Formula; Space group; Functional; Result
Ca2Au3Ga4Sn; P-4m2; r2SCAN; resistivity × MFP, worst axis 20.8 ×10⁻¹⁶ Ω m²
Mn6Co5Pt; Immm; r2SCAN; "resistivity × MFP, worst axis 10.8 ×10⁻¹⁶ Ω m²; charge-current spin polarization Pj 79 %"
Ba4PtSBr2; P2/m; r2SCAN+rVV10; "resistivity × MFP, worst axis 337 ×10⁻¹⁶ Ω m²; charge-current spin polarization Pj 38 %"
MnAl2; Pnma; r2SCAN; resistivity × MFP, worst axis 29.6 ×10⁻¹⁶ Ω m²
YNi12; I4/mmm; r2SCAN; "resistivity × MFP, worst axis 11.3 ×10⁻¹⁶ Ω m²; charge-current spin polarization Pj 58 %"
Sr2YAu2; P4/mbm; r2SCAN; resistivity × MFP, worst axis 29.3 ×10⁻¹⁶ Ω m²
V2MoPt8; C2/m; r2SCAN; resistivity × MFP, worst axis 39.6 ×10⁻¹⁶ Ω m²
ZrAsTe; Immm; r2SCAN; resistivity × MFP, worst axis 173 ×10⁻¹⁶ Ω m²
Ca2Ir3AlSi4; P-4m2; r2SCAN; resistivity × MFP, worst axis 32.7 ×10⁻¹⁶ Ω m²
La2IrPd3Al4; P-4m2; r2SCAN; resistivity × MFP, worst axis 34.4 ×10⁻¹⁶ Ω m²
U2Pt2Sn; P42/mnm; r2SCAN; "resistivity × MFP, worst axis 31.1 ×10⁻¹⁶ Ω m²; charge-current spin polarization Pj -20 %"
NiPd2Pt; P4mm; r2SCAN; "resistivity × MFP, worst axis 9.65 ×10⁻¹⁶ Ω m²; charge-current spin polarization Pj 14 %"